First-principles data

TiTaSe (P4/nmm, #129), gap: HSE06, wavelength: 365, period: 100, width: 30, height: 150 by PBEsol, with independent particles => film refractive index at 365 nm 2.85, film extinction coefficient at 365 nm 2.52